Simulation summary

NaPtIrO6 [P-31c] by DFT-r2SCAN => size of the spin moment per iridium atom with spin-orbit interaction included 0.59 μB
BaIrZnIn2 [P4/mmm] by DFT-r2SCAN => mean net atomic charge of Ba from Bader analysis 1.12 e, mean net atomic charge of Ir from Bader analysis -1.39 e, mean net atomic charge of Zn from Bader analysis 0.10 e, mean net atomic charge of In from Bader analysis 0.09 e
hcp cobalt [P63/mmc], uniaxially strained by -1% along [1-100] by DFT-r2SCAN (remark: doubtful: the result may have an error that comes from the set-up or the analysis) => wavenumber of the lowest-lying optical phonon at the Brillouin zone centre (negative if imaginary) -271.0 cm⁻¹
MnHfBr6 [P-31c] by r2SCAN+U+rVV10 => size of the spin moment per manganese atom with spin-orbit interaction included 4.55 μB
Rb5AgO2Se [P4/mmm] by evGW@r2SCAN => calculated band gap 3.4 eV
Fr2Fe2Cl7 [Cm] by r2SCAN+U+rVV10 shifted to the HSE06 gap => principal refractive index at 589 nm (axis inclined 20° to c) 1.74, refractive index along the b axis at 589 nm 1.75, refractive index n at 49° from [100] (λ = 589 nm) 2.41
Ag2GeS3 [Cc] by r2SCAN+SOC (remark: doubtful: it includes the strain energy of another functional's geometry) => formation energy per atom -0.3 eV per atom [experiment: Ag2GeS3 (Cmc21): formation enthalpy -198 kJ/mol (298 K, EMF)]
SrNpBr6 [C2/m] by r2SCAN+rVV10 => calculated direct band gap 1.58 eV, calculated E_g (with SOC) 1.47 eV
Rb3CmO4 [P2/c] by DFT-r2SCAN => conduction-band effective mass 4.10 m₀
ZnBeSe2 [I-42d], selenium-on-zinc antisite by r2SCAN with HSE06 band edges => ZPL (h⁺ capture at q = -1) 2.08 eV, E_rel (h⁺ capture at q = -1) 0.87 eV, mean phonon energy E_ph for capture of a hole by the -1 charge state 19 meV, lower bound on the electron–phonon coupling strength (Huang–Rhys S) for hole capture at defect charge -1 45.0, classical barrier for nonradiative hole capture in charge state -1 0.43 eV, photoluminescence peak energy for radiative recombination of a valence-band hole with the defect in charge state -1 1.21 eV
iron orthoniobate [C2/m], substitutional sulfur impurity at the oxygen site (site 2 of 4), 1 out of 24 by DFT-HSE06 (remark: not the ground state) => calculated maximum bandgap in the neighbourhood of the Fermi energy 2.223 eV, calculated E_LUMO − E_HOMO 2.223 eV, cell spin magnetic moment 30 μB, maximum site-projected spin moment 4.158 μB [experiment: undoped FeNbO4 (phase not stated): optical gap 2.05 eV (indirect, photoelectrolysis quantum efficiency)]
Ca3Cu2Sb3 [Cmcm] by DFT-r2SCAN => plasma energy ħω_p 2.50 eV, Fermi-surface rms average of v_F 4.66 ×10⁵ m/s, λ × ρ_0 39.2 ×10⁻¹⁶ Ω m², lowest Drude plasma frequency 2.16 eV, maximum plasma frequency 2.97 eV, ρλ along the most favorable axis 29.0 ×10⁻¹⁶ Ω m²
YMgAg [P-62m], (11-21) surface by DFT-r2SCAN => surface formation energy 1.0 J/m2
ZrFe3 [P63/mmc] by DFT-r2SCAN => formation energy per atom -0.1 eV per atom
LiGaAs2O7 [C2] by G0W0 with spin-orbit coupling => calculated band gap 6.2 eV
Sc6Pd5Ga [Cmmm] by DFT-r2SCAN => nearest-neighbour Sc–Pd distance 2.80 Å, nearest-neighbour Sc–Ga distance 2.88 Å
L12 Mg3In [Pm-3m] by DFT-r2SCAN => shear modulus μ 23.7 GPa, modulus of elasticity 60.4 GPa, ν 0.27, density 3.51 g/cc, bulk modulus of elasticity 44.6 GPa, universal anisotropy 0.00
olivine-type NaTmGeO4, temperature: 600 K by DFT-r2SCAN => lattice component of thermal conductivity (κ_l) 2.7 W/m-K, monoisotopic lattice thermal conductivity 2.7 W/m-K, polycrystalline lattice thermal conductivity (100 nm grain size) 2.1 W/m-K, phonon thermal diffusivity 0.92 mm²/s, volumetric heat capacity at constant volume 2.87 MJ/(m³ K), anharmonic phonon line width in % of frequency (heat-capacity-weighted average) 4.5
BaLa2O4 [Cmcm], temperature: 300 K by DFT-r2SCAN => frequency at 50% cumulative lattice thermal conductivity 61 cm⁻¹, frequency at 90% cumulative lattice thermal conductivity 156 cm⁻¹
K3BrF6 [P21/c] by DFT-HSE06 => calculated band gap 5.0 eV
Co3H [P63/mmc] by DFT-r2SCAN => density 8.74 g/cc, E_coh per atom 4.08 eV per atom, density of states at the Fermi level 0.56 per eV per atom
LaCuOS(001) [P4/nmm] on a Rb2P3(011) [Fmmm] substrate by r2SCAN+rVV10 => shortest nearest-neighbor distance across the interface 2.21 Å
Sr4Pt2Au [R-3m] by DFT-r2SCAN => absorption cross section per particle volume (C_abs/V) for a small sphere immersed in water, 400 to 700 nm 25 μm²/μm³, absorption cross section per particle volume (C_abs/V) for a small sphere immersed in water, 700 to 1350 nm 9.4 μm²/μm³
NaLi2MoO3F3 [R3] by RPA@r2SCAN (remark: doubtful: it includes the strain energy of another functional's geometry) => formation energy per atom -2.6 eV per atom